DFT results

At the HSE06 + SOC level, the InAs0.1875P0.8125/InAs0.375P0.625 heterojunction, pseudomorphic on InP(001) shows a conduction band lineup (InAs0.375P0.625 measured from InAs0.1875P0.8125) of -0.087 eV, a valence band lineup (InAs0.1875P0.8125 measured from InAs0.375P0.625) of -0.123 eV, a calculated band gap Eg of InAs0.1875P0.8125 of 1.166 eV and a calculated band gap Eg of InAs0.375P0.625 of 0.956 eV.
At the HSE06 + SOC level, the In0.625Ga0.375As0.5P0.5/In0.4375Al0.5Ga0.0625As heterojunction, pseudomorphic on InP(001) shows a conduction band lineup (In0.4375Al0.5Ga0.0625As measured from In0.625Ga0.375As0.5P0.5) of 0.314 eV, a valence band lineup (In0.625Ga0.375As0.5P0.5 measured from In0.4375Al0.5Ga0.0625As) of 0.101 eV, a calculated band gap Eg of In0.625Ga0.375As0.5P0.5 of 0.980 eV and a calculated band gap Eg of In0.4375Al0.5Ga0.0625As of 1.40 eV.
According to HSE06 + SOC, the Al0.3125Ga0.6875N/AlN heterojunction, pseudomorphic on AlN(0001) has a conduction band lineup (AlN measured from Al0.3125Ga0.6875N) of 1.06 eV, a calculated band gap Eg of Al0.3125Ga0.6875N of 3.97 eV and a calculated band gap Eg of AlN of 5.64 eV.
At the a dielectric-dependent hybrid + SOC level, the La0.5Bi0.5Ga0.75Sc0.25O3/CaSnO3 heterojunction, pseudomorphic on La0.5Bi0.5Ga0.75Sc0.25O3(001) (remark: this method failed a lab check: barrier for electrons) shows a conduction band lineup (CaSnO3 measured from La0.5Bi0.5Ga0.75Sc0.25O3) of -0.426 eV.